Simulation summary

compound  symmetry  case  theory  remark  result
strontium lutetium fluoride SrLu2F8  C2/m  -  r2SCAN shifted to the HSE06 gap  -  index of refraction at 589 nm for light polarized 33° from the c-axis 1.54; n(589 nm) at 21° from the a axis 1.56; index of refraction for b-polarized light (589 nm) 1.56
strontium copper palladium oxide Sr2CuPdO5  Cmc21  -  r2SCAN+U  -  number of 3d electrons per copper atom in filled states 9.2; normalized first moment of the occupied Cu 3d projected density of states about the VBM -3.68 eV; number of 4d electrons per palladium atom in filled states 8.0; normalized first moment of the occupied Pd 4d projected density of states about the VBM -4.04 eV; number of 2p electrons per oxygen atom in filled states 5.1; normalized first moment of the occupied O 2p projected density of states about the VBM -2.66 eV
Nb-Rh-Pt compound NbRhPt4  Cmmm  -  DFT (r2SCAN)  -  unscreened Drude ħω_p 4.68 eV; smallest principal value of unscreened ħω_p 3.65 eV; −ε′/ε″ (633 nm) 0.03; solar absorptance αs (opaque) 34 %; VLT (10 nm film) 10 %; avg. Im ε_inter for λ from 800 to 2500 nm 49
scandium gallium nitride Sc4GaN3  P63/mmc  -  DFT (r2SCAN)  -  PDOS(EF) of scandium 3d orbitals per eV per atom of Sc 0.34; PDOS(EF) of gallium 4s orbitals per eV per atom of Ga 0.037; PDOS(EF) of gallium 4p orbitals per eV per atom of Ga 0.30; PDOS(EF) of nitrogen 2p orbitals per eV per atom of N 0.020
GeIrLaN  P4/nmm  -  DFT (LDA)  -  volume per atom 17 A^3/atom
beta-gallium oxide  -  pair made of a Li interstitial and C on the O site  PBE0  the host may rearrange around C_O–Li_i(+3); the host may rearrange around C_O(+2)  binding energy Eb (energy cost of separating the pair) for C_O^{+2} + Li_i^{+1} ⇌ (C_O–Li_i)^{+3} -0.49 eV
hafnium titanium carbide HfTi5C3  C2/m  (11-1) face  DFT (r2SCAN)  -  E_surf 2.6 J/m2
C4H7N8NaO3  P-1  mobile holes (h⁺)  HSE06 + SOC  The holes are so heavy that they may hop rather than move in bands, which the calculation assumes  absolute Seebeck coefficient S(T = 600 K) at doping level N = 1e+18 cm⁻³ 738 μV K⁻¹; absolute Seebeck coefficient S(T = 600 K) at doping level N = 1e+19 cm⁻³ 540 μV K⁻¹; absolute Seebeck coefficient S(T = 600 K) at doping level N = 1e+20 cm⁻³ 340 μV K⁻¹; absolute Seebeck coefficient S(T = 600 K) at doping level N = 1e+21 cm⁻³ 131 μV K⁻¹